Calculations on YAlO3 in I4/mcm with DFT-r2SCAN yield a density of 5.42 g/cm³ and a cohesive energy of 6.84 eV/atom. Experiment gives YAlO3 (orthorhombic perovskite, Pnma) a density of 5.35 g/cm³.
Calculations on monoclinic Te3O8 in C2 with r²SCAN+rVV10 yield a density of 5.89 g/cm³, an energy above competing phases of 18 meV/atom and a cohesive energy of 3.78 eV/atom.
Calculations on triclinic P4S14 in P1 with r²SCAN+D4 yield a density of 1.90 g/cm³ and an energy above competing phases of 122 meV/atom.
Calculations on Ca5Pt9Si4 in R-3m with DFT-r2SCAN yield a density of 10.84 g/cm³, a cohesive energy of 5.50 eV/atom and a states at Fermi level of 0.35 per eV per atom.
With DFT-r2SCAN, we obtain for orthorhombic V2CrBC2 in Cmcm a density of 5.80 g/cm³, an energy above competing phases of 91 meV/atom, a cohesive energy of 6.17 eV/atom and a states at Fermi level of 0.38 per eV per atom.
Calculations on orthorhombic YIrGa in Pnma with DFT-PBE yield a density of 10.07 g/cm³, an energy above competing phases of -58 meV/atom, a cohesive energy of 5.58 eV/atom and a states at Fermi level of 0.59 per eV per atom.
With DFT-r2SCAN, we obtain for RbZnScF6 in F-43m a density of 3.81 g/cm³, an energy above competing phases of 33 meV/atom and a cohesive energy of 4.70 eV/atom.
With DFT-r2SCAN, we obtain for La3Co4Ge4 in I4/mmm a density of 7.36 g/cm³, an energy above competing phases of 37 meV/atom, a cohesive energy of 4.75 eV/atom and a states at Fermi level of 0.51 per eV per atom.
With DFT-r2SCAN, we obtain for tetragonal ZrCuGeP in P4/nmm a density of 6.83 g/cm³, an energy above competing phases of 22 meV/atom, a cohesive energy of 4.97 eV/atom and a states at Fermi level of 0.12 per eV per atom.
Calculations on rhombohedral MnReCl6 in R3 with r²SCAN+U yield a density of 3.89 g/cm³ and an energy above competing phases of 38 meV/atom.
With r²SCAN+rVV10, we obtain for B2SeS2 in Cm a density of 2.17 g/cm³, an energy above competing phases of 24 meV/atom and a cohesive energy of 4.66 eV/atom.
Calculations on rhombohedral Np2C in R-3m with r²SCAN+rVV10 yield a density of 17.62 g/cm³, an energy above competing phases of 210 meV/atom, a cohesive energy of 5.79 eV/atom and a states at Fermi level of 1.01 per eV per atom.
With DFT-HSE06, we obtain for monoclinic Li2NiFeO4 in P2/m a density of 4.59 g/cm³.
With r²SCAN+rVV10, we obtain for monoclinic Fe2ZrBr10 in C2/m a density of 4.46 g/cm³, an energy above competing phases of 27 meV/atom and a cohesive energy of 3.36 eV/atom.
With r²SCAN+rVV10, we obtain for tetragonal NbNi5Te2 in I4/mmm a density of 7.99 g/cm³, an energy above competing phases of 99 meV/atom, a cohesive energy of 4.70 eV/atom and a states at Fermi level of 0.64 per eV per atom.
Calculations on orthorhombic CsAuO2 in Cmcm with DFT-r2SCAN yield a density of 6.09 g/cm³, an energy above competing phases of -102 meV/atom and a cohesive energy of 3.34 eV/atom.
Calculations on Si2O(BO3)2 in C2 with DFT-r2SCAN yield a density of 2.27 g/cm³, an energy above competing phases of 33 meV/atom and a cohesive energy of 6.55 eV/atom.
Calculations on trigonal GdTiAsO6 in P312 with r²SCAN+U yield a density of 5.84 g/cm³ and an energy above competing phases of 79 meV/atom.
Calculations on hexagonal RbVF3 in P63/mmc with r²SCAN+rVV10 yield a density of 4.11 g/cm³, an energy above competing phases of 87 meV/atom and a cohesive energy of 4.73 eV/atom.
Calculations on cubic HfOsSi in F-43m with DFT-r2SCAN yield a density of 11.91 g/cm³, an energy above competing phases of 596 meV/atom, a cohesive energy of 6.69 eV/atom and a states at Fermi level of 1.09 per eV per atom.
Calculations on Sc2SnB2 in R-3m with DFT-r2SCAN yield a density of 5.08 g/cm³, a cohesive energy of 5.48 eV/atom and a states at Fermi level of 0.588 per eV per atom.
Calculations on rhombohedral TlSnTe2 in R-3m with r²SCAN+rVV10 yield a density of 7.46 g/cm³, a cohesive energy of 2.99 eV/atom and a states at Fermi level of 0.562 per eV per atom.
With r²SCAN+D4, we obtain for As2Te6Cl4 in C2 a density of 4.16 g/cm³ and an energy above competing phases of 54 meV/atom.
With r²SCAN+rVV10, we obtain for triclinic WOCl3 in P-1 a density of 4.52 g/cm³ and a cohesive energy of 4.52 eV/atom.
With DFT-r2SCAN, we obtain for tetragonal ZrZnGa in P4/nmm a density of 7.25 g/cm³, an energy above competing phases of 37 meV/atom, a cohesive energy of 3.86 eV/atom and a states at Fermi level of 0.39 per eV per atom.
With r²SCAN+U+rVV10, we obtain for trigonal MoCl3 in P-31c a density of 3.46 g/cm³ and an energy above competing phases of -314 meV/atom. Experiment gives MoCl3 (monoclinic) a density of 3.74 g/cm³ (298 K).
With r²SCAN+rVV10, we obtain for rhombohedral KHf3Bi5 in R3m a density of 8.80 g/cm³, a cohesive energy of 4.00 eV/atom and a states at Fermi level of 0.43 per eV per atom.
Calculations on tetragonal RuIrCuAg in P4mm with DFT-PBEsol yield a density of 13.87 g/cm³, a mean distance to the nearest neighbour of 2.621 Å, a lattice constant a of 2.725 Å, a lattice constant c of 7.491 Å and a mean distance from the Ag site to its 8 nearest neighbours of 2.703 Å.
With DFT-r2SCAN, we obtain for hexagonal YMgNi2Ga2 in P6/mmm a density of 6.23 g/cm³, an energy above competing phases of 61 meV/atom, a cohesive energy of 3.95 eV/atom and a states at Fermi level of 0.59 per eV per atom.
Calculations on hexagonal ordered GaSe0.5S0.5 in P63mc with rev-vdW-DF2 yield a density of 4.42 g/cm³ and an energy above competing phases of 11 meV/atom.
Calculations on orthorhombic BaCdO2 in Pnma with DFT-r2SCAN yield a density of 6.91 g/cm³, an energy above competing phases of -22 meV/atom and a cohesive energy of 4.25 eV/atom.
Calculations on tetragonal TiNbO4 in I41md with r²SCAN+U yield a density of 4.97 g/cm³ and an energy above competing phases of -11 meV/atom.